Calculated properties

Formula & Space group & Case & Theory & Result \\
\hline
titanium vanadium tungsten nitride Ti$_{2}$VWN$_{2}$ & P4mm, No. 99 & - & PET-MAD-S 1.6 (machine-learned potential) & lowest optical phonon at the zone centre (negative if imaginary) 95.36 cm⁻¹ \\
intermetallic Ti$_{3}$AgAl$_{4}$ & P2/m, No. 10 & neutral aluminum vacancy ($\mathrm{V_{Al}}$) (next to 2 Ag, 4 Al and 6 Ti), 32-atom cell, μ$_{i}$ = μ$_{i}$(pure element) & SevenNet-0 (machine-learned potential) & formation energy 1.93 eV \\